DFT results

DFT (r2SCAN) predicts that CdBi4 (space group P21/c) has a compression modulus of 26 GPa.
DFT (r2SCAN) predicts that a monoclinic Zr₅TiN₆(1 3 1) slab (space group C2/m, No. 12) has a surface energy σ of 1.53 J/m².
r2SCAN with HSE06 band edges predicts that a hydrogen interstitial defect in tetragonal SrCu₂O₂ (space group I4₁/amd, No. 141) has a (+1/0) defect level above the top of the valence band of 1.83 eV, a (+1/0) defect level below the bottom of the conduction band of 1.36 eV, a (0/−1) defect level above the top of the valence band of 2.15 eV and a (0/−1) defect level below the bottom of the conduction band of 1.04 eV.
rVV10 predicts that trigonal Sb₄Se₄BrCl₃ (space group P3m1, No. 156) (-3.6% [1-100] uniaxial strain) has a lowest Γ-point phonon frequency excluding acoustic modes (imaginary reported as negative) of 51.09 cm^-1.
DFT (r2SCAN) predicts that tetragonal Sc₂AuGe₂ (space group P4/mbm, No. 127) has a PDOS(EF) of scandium 3d orbitals per eV per atom of Sc of 0.77, a PDOS(EF) of gold 5d orbitals per eV per atom of Au of 0.12, a PDOS(EF) of germanium 4s orbitals per eV per atom of Ge of 0.016 and a PDOS(EF) of germanium 4p orbitals per eV per atom of Ge of 0.18.
DFT (r2SCAN) predicts that tetragonal Ni₉CuSn₂ (space group P4/mmm, No. 123) has an average Bader volume of Ni of 11.5 Å³, an average Bader volume of Cu of 10.7 Å³ and an average Bader volume of Sn of 14.7 Å³.
DFT (r2SCAN) gives monoclinic Ca₂Ru₂Si₂B (space group C2/m, No. 12) a G of 55.6 GPa, an elastic modulus (E) of 139 GPa, a Poisson coefficient of 0.25, a density ρ of 4.66 g cm⁻³, a K of 88.8 GPa and an elastic anisotropy index Aᵁ of 0.70.
DFT (r2SCAN) gives La5Pt5Au2 (space group C2/m) an average Bader volume of La of 21.5 Å³, an average Bader volume of Pt of 27.9 Å³ and an average Bader volume of Au of 24.5 Å³.